DFT results

Crystal & Symmetry & Theory & Result \\
\hline
hcp Mg & P63/mmc & PBE & unit cell volume 45.66 Å³; number of atoms in the cell 2 \\
B2 PdAl & Pm-3m & PET-OMat (a learned potential that was trained on PBE), at its own relaxed structure and not DFT's & unit cell volume (2 atoms) 29.12 Å³; volume per atom 14.56 Å³ \\
Ba$_2$CaMgSn$_2$ & P$\bar{4}$m2, #115 & r2SCAN & unit cell volume 216.1 Å³; number of formula units Z 1 \\
ordered Mg$_{0.25}$Cd$_{0.75}$O & P$\bar{4}$3m, #215 & PBE & unit cell volume 125.5 Å³; number of atoms in the cell 8 \\
Fe$_6$Ru & C2/m, #12 & PBEsol & unit cell volume 160.0 Å³; number of formula units Z 2; volume per atom 11.43 Å³ \\
tetragonal CeC2 & I4/mmm & PET-OMat (a learned potential that was trained on PBE), at its own relaxed structure and not DFT's & unit cell volume 89.40 Å³; number of formula units Z 2 \\
Pt6Zn2Pb3Sb & Pm & r2SCAN & unit cell volume 239.0 Å³; number of atoms in the cell 12 \\
half-Heusler ScNiBi & F-43m & LDA & unit cell volume (Z = 4) 225.7 Å³; volume per atom 18.81 Å³ \\
PdTe$_{15}$Zn$_{15}$ & Pmn2$_1$, #31 & r2SCAN & unit cell volume (62 atoms) 1738 Å³; volume per atom 28.04 Å³ \\
BrClMg & C2/m, #12 & r2SCAN+rVV10 & unit cell volume (Z = 4) 292.8 Å³; volume per atom 24.40 Å³ \\
YScAl2O6 & R3 & LDA & unit cell volume (hexagonal axes, 30 atoms) 307.8 Å³; volume per atom 10.26 Å³ \\
blue gold (AuIn$_2$) & - & LDA & unit cell volume 271.2 Å³; number of formula units Z 4 \\
Ge$_2$MoSi$_6$W$_3$ & C2/m, #12 & SevenNet-l3i5 (machine-learned potential) & unit cell volume 339.3 Å³; number of formula units Z 2 \\
ordered Mg$_{0.75}$Zn$_{0.25}$O & Cm, #8 & r2SCAN+D3(BJ) & unit cell volume 186.6 Å³; number of atoms in the cell 16; volume per atom 11.66 Å³ \\
Zr6FeAu2 & P-62m & r2SCAN & unit cell volume (Z = 1) 182.2 Å³; volume per atom 20.24 Å³ \\
Fe$_3$W & Pm$\bar{3}$m, #221 & OFR2 & unit cell volume (4 atoms) 45.90 Å³ \\
AgAl$_2$IO$_3$ & Cm, #8 & r2SCAN & unit cell volume (14 atoms) 224.0 Å³; volume per atom 16.00 Å³ \\
MgS & P63mc & PET-OMat-S (machine-learned potential) & unit cell volume 184.7 Å³; number of atoms in the cell 8 \\
CrO$_6$RbTe & P312, #149 & r2SCAN & unit cell volume (9 atoms) 142.0 Å³ \\
CaC2-type C$_2$Lu & - & r2SCAN+rVV10 & unit cell volume 75.36 Å³; number of formula units Z 2 \\
AgSn$_3$Sr$_2$ & Cm, #8 & r2SCAN & unit cell volume (12 atoms) 348.1 Å³; volume per atom 29.01 Å³ \\
Cs6Tl2ScTe4F23 & P2/m & r2SCAN+rVV10 & unit cell volume (Z = 1) 765.4 Å³; volume per atom 21.26 Å³ \\
Ge$_3$N$_8$Si$_3$ & Pm, #6 & PET-MAD-S 1.6+D3(BJ) (machine-learned potential) & unit cell volume 157.2 Å³; number of formula units Z 1 \\
In5As3Sb2 & Cm & PBEsol & unit cell volume (20 atoms) 612.4 Å³ \\